First-principles data

La₄Os₄AlGa (space group C2) by HSE06 hybrid DFT -> unit cell volume 450.9 Å³, number of atoms in the cell 20, volume per atom 22.54 Å³
Li₄AuCl₅ (space group P-31m) by r2SCANh -> unit cell volume (30 atoms) 547.5 Å³
CaRh₂Ge₂ (space group I4/mmm) by r2SCAN meta-GGA -> unit cell volume 178.8 Å³, number of formula units Z 2
C₂H₂K₂N₈O₅ (space group Pnna) by r2SCAN+rVV10 -> unit cell volume (76 atoms) 899.1 Å³, volume per atom 11.83 Å³
K₂AgOI (space group P4/mmm) by r2SCAN meta-GGA -> unit cell volume (5 atoms) 132.4 Å³
Ti₆RhPd (space group Cmmm) by r2SCAN meta-GGA -> unit cell volume (Z = 2) 256.2 Å³
Zr₄HfAlN₆ (space group C2/m) by r2SCAN meta-GGA -> unit cell volume (Z = 2) 308.5 Å³, volume per atom 12.86 Å³
ZrGe (space group Cmcm) by TM -> unit cell volume 147.0 Å³, number of atoms in the cell 8
PtGe (space group F-43m) by DFT-LDA -> unit cell volume 166.4 Å³, number of formula units Z 4, volume per atom 20.80 Å³
Mo2PtC (space group P-3m1) by r2SCAN meta-GGA -> unit cell volume 51.79 Å³, number of formula units Z 1
Hg₄MgSeTe₄ (space group R3m) by PET-OMAD-S (machine-learned potential) -> unit cell volume (hexagonal axes, 30 atoms) 995.8 Å³, volume per atom 33.19 Å³
Zn₃As₂ (space group P4₂/nmc) by MACE-MPA-0 (a learned potential that was trained on PBE), at its own relaxed structure and not DFT's -> unit cell volume (40 atoms) 854.0 Å³
cubic BSb by DFT (PBEsol) -> unit cell volume (8 atoms) 143.3 Å³, volume per atom 17.92 Å³
MnAl4 (space group I4/m) by DFT (PBEsol) -> unit cell volume (10 atoms) 141.4 Å³
NbMo₈ (space group I4/mmm) by r2SCAN meta-GGA -> unit cell volume (18 atoms) 285.6 Å³
MgMnO₃ (space group R3c) by HSE06 hybrid DFT -> unit cell volume (hexagonal axes) 279.9 Å³, number of atoms in the cell 30
Dy₃Y₂S₇ (space group C2/m) by r2SCAN meta-GGA -> unit cell volume 547.0 Å³, number of formula units Z 2
Ag by PET-OMAD-S (machine-learned potential) -> unit cell volume 66.40 Å³, number of atoms in the cell 4
Co₂NiSi₃ (space group C2/m) by HISS+SOC -> unit cell volume (12 atoms) 127.0 Å³
Ag₂PdF₄ (space group P4/mmm) by r2SCAN+rVV10 -> unit cell volume 103.0 Å³, number of atoms in the cell 7, volume per atom 14.72 Å³
V2P (space group Pnma) by r2SCAN+rVV10 -> unit cell volume 149.6 Å³, number of formula units Z 4
Na3As-type Na₃P by MACE-MPA-0+D3(BJ) (machine-learned potential) -> unit cell volume (8 atoms) 177.4 Å³, volume per atom 22.18 Å³
LiAgSO₄ (space group I-4) by PBEsol+D3 -> unit cell volume (Z = 2) 191.8 Å³, volume per atom 13.70 Å³
GdAs (space group Fm-3m) by vdW-DF2 -> unit cell volume 222.4 Å³, number of atoms in the cell 8
Hg₂SeS (space group Cmmm) by DFT-LDA -> unit cell volume 442.1 Å³, number of formula units Z 4
PdPtGa2Al (space group P3m1) by r2SCAN meta-GGA -> unit cell volume 80.55 Å³, number of atoms in the cell 5
Mg₄InGaBi₂N₈ (space group Pm) by MACE-MPA-0 (machine-learned potential) -> unit cell volume 235.8 Å³, number of atoms in the cell 16
Cu₂Sc₂Ge₄O₁₃ (space group P2₁/m) by r2SCAN meta-GGA -> unit cell volume (Z = 2) 526.3 Å³, volume per atom 12.53 Å³
SnSi₂Ge₃ (space group Cc) by DFT (PBE) -> unit cell volume 583.6 Å³, number of formula units Z 4
Mg₂RhAg₂ (space group Cmmm) by r2SCAN meta-GGA -> unit cell volume (10 atoms) 171.5 Å³, volume per atom 17.15 Å³
Ba₃Si₂GeO₉ (space group R-3m) by DFT (PBEsol) -> unit cell volume (hexagonal axes) 541.0 Å³, number of atoms in the cell 45
SrAg₂InS₄ (space group I-42m) by r2SCAN meta-GGA -> unit cell volume 368.0 Å³, number of atoms in the cell 16